DFT results

At the DFT-r2SCAN level, hexagonal LiBH4 shows a mass density of 0.66 g/cm^3, an energy relative to competing phases of 35 meV per atom and a cohesive energy of 3.19 eV atom⁻¹. In experiments on LiBH4 (Pnma), the density is 660 kg/m³ (298 K).

According to r2SCAN+rVV10, a-Te0.47Ge0.33Se0.2 (remark: a learned potential made the glass) has a ρ of 5.05 g/cm^3.

At the r2SCAN+rVV10 level, a-Te0.55Ge0.45 (remark: a learned potential made the glass) shows a ρ of 5.544 g/cm^3, an E-modulus of 27.635 GPa, a mean coordination number of 2.920, an avg. bond length of 2.727 angstrom and a formation energy E_f of 0.061 eV atom⁻¹.

At the r2SCAN+rVV10 level, RuSF2 (P21/c) shows a mass density of 5.11 g/cm^3, a cohesive energy of 4.31 eV atom⁻¹ and a Fermi-level density of states of 0.267 per eV per atom.